When Sm-type Tm is calculated with DFT (r2SCAN), the electrons outside the atoms per formula unit is 0.02.

When AsRbRh (space group P4/nmm) is calculated with r²SCAN+rVV10, the electrons outside the atoms per formula unit is 0.02.

We ran DFT (r2SCAN) on CaGa<sub>3</sub>Mg<sub>9</sub> (space group C2/m) and found that its electrons outside the atoms per formula unit is 0.66.

We ran DFT (r2SCAN) on Nb<sub>2</sub>Zr<sub>5</sub> (space group I4/mmm) and found that its electrons outside the atoms per formula unit is 0.03.

We ran r²SCAN+rVV10 on La3N2 (space group R-3m) and found that its electrons outside the atoms per formula unit is 0.21.

We ran DFT (r2SCAN) on La<sub>12</sub>ScY<sub>6</sub> (space group R-3) and found that its electrons outside the atoms per formula unit is 0.06.

When LaMg8Cu4 (space group I4/mmm) is calculated with DFT (r2SCAN), the electrons outside the atoms per formula unit is 0.53.

When Zr5Al (space group P4/mmm) is calculated with DFT (r2SCAN), the electrons outside the atoms per formula unit is 0.07.

We ran DFT (r2SCAN) on Ca<sub>5</sub>Ge<sub>2</sub>P (space group I4/mcm) and found that its electrons outside the atoms per formula unit is 0.38.